DFT results

| formula | symmetry | case | method | remark | result |
|---|---|---|---|---|---|
| Sr2ZnBiSb | P21/m | - | r²SCAN+rVV10 | - | volume per atom 32.5 A^3/atom |
| rhodium boride (RhB) | #194 | - | HSE06+SOC | - | intrinsic electrical conductivity divided by the relaxation time at 300 K 500 ×10¹⁸ per Ω m s; intrinsic electrical conductivity divided by the relaxation time at 600 K 500 ×10¹⁸ per Ω m s; intrinsic electrical conductivity divided by the relaxation time at 900 K 500 ×10¹⁸ per Ω m s |
| RbMnBr2F | #123 | - | r²SCAN+U+rVV10 | - | electric field gradient V_zz at F 9.46 ×10²¹ V/m²; η_Q(F) 0.00 |
| ytterbium tin germanide (Yb2SnGe2) | #127 | - | r2SCAN | - | imaginary part of the dielectric constant due to interband transitions at 3 eV 12; imaginary part of the dielectric constant due to interband transitions at 5 eV 6.9 |
| LaInTeO6 | #163 | valence-band holes | r²SCAN+SOC | The holes are so heavy that they may hop rather than move in bands, which the calculation assumes | peak relaxation-time-normalized power factor at 300 K 17 ×10¹⁰ W/(m K² s); peak relaxation-time-normalized power factor at 600 K 19 ×10¹⁰ W/(m K² s); peak relaxation-time-normalized power factor at 900 K 18 ×10¹⁰ W/(m K² s) |
| Cu2AlBSe4 | #82 | - | PBEsol | - | θ_D from the mean sound velocity 335.3 K |
| Zn2GeSe4 | #82 | - | r²SCAN+rVV10 | - | modulus of rigidity (G) 28 GPa; E 70 GPa |
| holmium osmium boride (HoOsB2) | #62 | - | r2SCAN | - | DOS at the Fermi level 0.36 per eV per atom |
| hexagonal LaCu2(0001)/cubic GaP(110) interface | - | - | r²SCAN+rVV10 | this method failed a lab check: work of separation | ideal work of separation 1.93 J/m² |
| Al3P2Sb | #115 | - | r2SCAN | - | lowest zone-center optical phonon frequency (negative if imaginary) 56.80 cm^-1; average lattice thermal conductivity at 300 K 26.54 W/mK; κ_L perpendicular to c at 300 K 33.36 W/mK; lattice thermal conductivity (κ_xx + κ_yy + κ_zz)/3 at 300 K with one isotope per element 26.80 W/mK |
| NbPCl10 | #2 | - | r²SCAN+rVV10 | - | electron DOS effective mass 3.5 m0; effective conduction band density of states (300 K) 1.6e+20 cm⁻³; energy separation between the two lowest conduction bands 0.00 eV; hole effective mass m_h* 5.2 m0; density of states effective mass of holes 5.7 m0; effective valence band density of states (300 K) 3.4e+20 cm⁻³ |
| TiCo5 | Cmmm | - | r2SCAN | - | 400–700 nm absorption cross section per volume of a sphere in water in the small-particle limit 9.0 μm²/μm³; 700–1350 nm absorption cross section per volume of a sphere in water in the small-particle limit 3.7 μm²/μm³ |